With r2SCAN+U, we obtain for MgNiO2 [No. 141] (temperature: 300) a share of the heat-carrying phonons' scattering that is by four-phonon collisions at 300 K by the Boltzmann equation in r2SCAN+U of 5.7 %, a free path beyond which half of the heat is carried at 300 K by the Boltzmann equation in r2SCAN+U of 397.0 nm and a rise in the lattice thermal conductivity in r2SCAN+U at 300 K with one isotope of each element of 2.9 %.
Calculations on VSbO4 [I41md] (temperature: 300, grain: 50) with r2SCAN+U yield a share of the heat-carrying phonons' scattering that is by four-phonon collisions at 300 K by the Boltzmann equation in r2SCAN+U of 1.9 %, a free path beyond which half of the heat is carried at 300 K by the Boltzmann equation in r2SCAN+U of 105.6 nm and a share of the lattice thermal conductivity in r2SCAN+U at 300 K that is left in grains of 50 nm of 37 %.
Calculations on VMoO5 [No. 85] with r2SCAN+U+rVV10 yield a share of the heat-carrying phonons' scattering that is by four-phonon collisions at 300 K by the Boltzmann equation in r2SCAN+U of 7.7 %, a free path beyond which half of the heat is carried at 300 K by the Boltzmann equation in r2SCAN+U of 28.1 nm and a share of the lattice thermal conductivity in r2SCAN+U with dispersion forces at 300 K that is left in grains of 50 nm of 61.9 %.
With r2SCAN+U, we obtain for WBO4 [No. 141] (temperature: 300) a share of the heat-carrying phonons' scattering that is by four-phonon collisions at 300 K by the Boltzmann equation in r2SCAN+U of 3.0 % and a free path beyond which half of the heat is carried at 300 K by the Boltzmann equation in r2SCAN+U of 146.2 nm.